r2SCAN gives Co5Ga6 in Immm a ΔH<sub>f</sub> of -0.2 eV per atom.

r2SCAN predicts that Ba<sub>2</sub>DyNpO<sub>6</sub> in C2/m has a density-of-states mass of conduction electrons of 9.8 m_e, an effective DOS N<sub>c</sub> (T = 300 K) of 7.7e+20 cm⁻³, a ΔE to next CB (same spin) of 0.00 eV, a valence-band hole effective mass of 10 m_e, a hole density-of-states effective mass of 9.4 m_e and a valence-band effective DOS at 300 K of 7.2e+20 cm⁻³.

r2SCAN+rVV10 gives the F<sub>4</sub>InO<sub>2</sub>Sb(1 0 0) surface in P2/c a surface ionisation energy I at the semilocal level of 8.90 eV and a surface EA (semi-local DFT) of 6.84 eV.

PBEsol gives AsGa<sub>4</sub>N<sub>2</sub>P in Cm a density of states within about 0.2 eV of the Fermi energy of 0.114 states/eV per atom.